Task: estimate the DFT-r2SCAN result for the 119Sn Mössbauer spectrum of SnPdNd [P-62m, no. 189].
Answer: isomer shift against CaSnO3 or SnO2 (Sn) 1.77 mm/s, quadrupole splitting (Sn) -0.82 mm/s, field gradient Vzz (Sn) 9.75 ×10²¹ V/m² and field gradient's asymmetry (Sn) 0.29